r²SCAN gives MgZr₃Zn₄ (I4/mmm, No. 139) a shear modulus of 47.7 GPa, a Young's modulus of 124 GPa, a Poisson ratio of 0.30, a density of 6.49 g/cm³, a hydrostatic bulk modulus of 101 GPa and a universal anisotropy index of 1.9. r²SCAN predicts that LuNi (Pnma, No. 62) has a shear modulus of 31.3 GPa, a Young's modulus of 84.8 GPa, a Poisson ratio of 0.35, a density of 10.5 g/cm³, a hydrostatic bulk modulus of 94.9 GPa and a universal anisotropy index of 0.61. r²SCAN predicts that CuHg₂InS₄ (Pmn2₁, No. 31) has a shear modulus of 20 GPa and a Young's modulus of 54 GPa. r²SCAN gives L12 TaRh₃ a shear modulus of 166 GPa and a Young's modulus of 417 GPa. r2SCAN+rVV10 gives Hg₂Cd₂ZnSe₅ (I4̄m2, No. 119) a shear modulus of 15.3 GPa, a Young's modulus of 41.9 GPa, a Poisson ratio of 0.37, a density of 6.60 g/cm³, a hydrostatic bulk modulus of 54.6 GPa and a universal anisotropy index of 1.2. r²SCAN predicts that Ba₂ScO₃F (P4/nmm, No. 129) has a shear modulus of 43.1 GPa, a Young's modulus of 112 GPa, a Poisson ratio of 0.30, a density of 5.48 g/cm³, a hydrostatic bulk modulus of 91.4 GPa and a universal anisotropy index of 0.40. r²SCAN gives Ag₃ZrTe₄ (P4̄3m, No. 215) a shear modulus of 4 GPa and a Young's modulus of 10 GPa. r²SCAN gives Rb₃LaAc₂O₆ (C2/m, No. 12) a shear modulus of 33.3 GPa, a Young's modulus of 85.5 GPa, a Poisson ratio of 0.28, a density of 6.27 g/cm³, a hydrostatic bulk modulus of 62.6 GPa and a universal anisotropy index of 0.84. r²SCAN predicts that CaZrIr₂Al (I4̄m2, No. 119) has a shear modulus of 34.2 GPa, a Young's modulus of 94.1 GPa, a Poisson ratio of 0.38, a density of 8.92 g/cm³, a hydrostatic bulk modulus of 125 GPa and a universal anisotropy index of 0.94. r2SCAN+rVV10 predicts that Sr₄BiSbO (Cmcm, No. 63) has a shear modulus of 30.1 GPa, a Young's modulus of 73.5 GPa, a Poisson ratio of 0.22, a density of 5.39 g/cm³, a hydrostatic bulk modulus of 43.9 GPa and a universal anisotropy index of 0.14. r2SCAN+rVV10 predicts that SbB₃O₆ (C2, No. 5) has a shear modulus of 44 GPa and a Young's modulus of 108 GPa. GGA-PBEsol gives NiPd₂Cu (P4/mmm, No. 123) a shear modulus of 68 GPa and a Young's modulus of 182 GPa.